With HSE06, we obtain for FeCoAs in F-43m a calculated bandgap energy of 0.00 eV. Calculations on Zr3SnO7 in Pmmn with DD-r²SCANH with spin-orbit coupling yield a calculated bandgap energy of 2.87 eV. With HSE06, we obtain for BaLaCuS3 in Pnma a calculated bandgap energy of 1.91 eV. Calculations on MoPt7 in P-6m2 with HSE06 yield a calculated bandgap energy of 0.00 eV. With r²SCAN, we obtain for LuIn3O6 in R3 a calculated bandgap energy of 2.45 eV. With HSE06, we obtain for CsS2AtO8 in C2/m a calculated bandgap energy of 3.96 eV. Calculations on Tl3Pb2SbS6 in C2/m with HSE06 yield a calculated bandgap energy of 0.58 eV. Calculations on CdAc2O4 in I4/mmm with HSE06 yield a calculated bandgap energy of 2.03 eV. Calculations on Na2Mn(NH2)4 in P21/c with HSE06 yield a calculated bandgap energy of 2.94 eV. With HSE06, we obtain for Cs6K3Al3H4F14 in Immm a calculated bandgap energy of 5.20 eV. Calculations on ammonium heptafluoroprotactinate in P21/c with HSE06 yield a calculated bandgap energy of 6.31 eV. With HSE06, we obtain for ZrTi3S6 in P-31c a calculated bandgap energy of 0.12 eV. With HISS, we obtain for LiRh2In in Fm-3m a calculated bandgap energy of 0.00 eV. Measurements on CoAs3 (Im-3) find a band gap of 0.18 eV (skutterudite, polycrystal, hot-pressed, resistivity). Calculations on skutterudite cobalt triarsenide with r²SCAN yield a calculated bandgap energy of 0.18 eV. Calculations on C12H8AgN5O3 in C2 (at a pressure of 2 GPa) with HSE06+D3(BJ) yield a calculated bandgap energy of 3.10 eV. Calculations on Rb3FeO3 in C2/m with HSE06 yield a calculated bandgap energy of 3.51 eV. Experimentally, B2S3 (phase not stated) has a band gap of 3.7 eV. With HSEsol, we obtain for boron sulfide-I a calculated bandgap energy of 3.02 eV. With HSE06, we obtain for Ni7LiCu4 in Pmm2 a calculated bandgap energy of 0.00 eV. With G0W0 with spin-orbit coupling, we obtain for Zn3Al2S6 in R3 a calculated bandgap energy of 4.27 eV. With HSE06, we obtain for ZnGa2TeS3 in P1 a calculated bandgap energy of 2.66 eV. Measurements on Kr (solid, Fm-3m) at ambient pressure find a band gap of 11.61 eV. With r²SCAN+D3(BJ), we obtain for krypton in Fm-3m (at a pressure of 1.5 GPa) a calculated bandgap energy of 8.19 eV. With r²SCAN, we obtain for Ta2WC2Si in I4mm a calculated bandgap energy of 0.00 eV. With HSE06, we obtain for Ag5InGa24Se40 in P1 a calculated bandgap energy of 1.71 eV. With HSE06, we obtain for CsAuSeS2 in C2/c a calculated bandgap energy of 2.47 eV.